First-principles data

F6Mn2Pb [P-31m, no. 162], ferromagnetic (11-20) planes stacked antiferromagnetically by HSE06 hybrid DFT (remark: doubtful: it includes the strain energy of another functional's geometry) -> ΔE vs. FM start -0.16 meV per Mn atom